1. orthorhombic YScAl2O6 (space group Pmn2_1, orthorhombic): AFQMC on the volume (with the RPA's size correction) AFQMC equilibrium volume 9.79 Å³/atom, auxiliary-field quantum Monte Carlo correction to the volume 0.3 %, AFQMC bulk modulus 220 GPa